Crystal	Space group	Functional	Remark	Net magnetic moment per formula unit [μB]
Yb3AlC	Pm-3m	r²SCAN	the magnetic order is undecided	2.27